First-principles data

Ta2VO7 in C2/c was studied in r²SCAN+U+rVV10, where its unit cell volume equals 444.8 Å³ and its number of atoms in the cell equals 40.
Within PBEsol, HfZrN<sub>2</sub> in C2/m is found to have a unit cell volume of 185.0 Å³ and a number of formula units Z of 4.
Within HSE06, LaAlSeS in Pm is found to have a unit cell volume (Z = 1) of 94.48 Å³.
AuGa<sub>9</sub> in R32 was studied in r2SCAN, where its unit cell volume (hexagonal axes) equals 580.8 Å³ and its number of formula units Z equals 3.
TaRh<sub>3</sub>Zn<sub>2</sub> in P4/mmm was studied in HSE06, where its unit cell volume (Z = 1) equals 86.22 Å³.
Within r2SCAN, NaTiHg in P4/nmm is found to have a unit cell volume (6 atoms) of 143.0 Å³.
Within r²SCAN+rVV10, Ga4SnAs2Se in I-42m is found to have a unit cell volume of 391.4 Å³ and a number of formula units Z of 2.
KTaO<sub>3</sub> in Pm-3m was studied in vdW-DF2, where its unit cell volume equals 67.65 Å³ and its number of atoms in the cell equals 5.
Within MS2, Tl<sub>3</sub>AsS<sub>4</sub> fangite is found to have a unit cell volume (32 atoms) of 892.8 Å³.
Within LDA, β-Si<sub>3</sub>N<sub>4</sub> is found to have a unit cell volume of 144.5 Å³ and a number of formula units Z of 2.
GeSiSe4 in P-1 was studied in r²SCAN+rVV10, where its unit cell volume equals 322.6 Å³ and its number of formula units Z equals 2.
La<sub>4</sub>Pb<sub>2</sub>O in I4/mmm was studied in PET-OMat-S (machine-learned potential), where its unit cell volume (Z = 2) equals 426.7 Å³.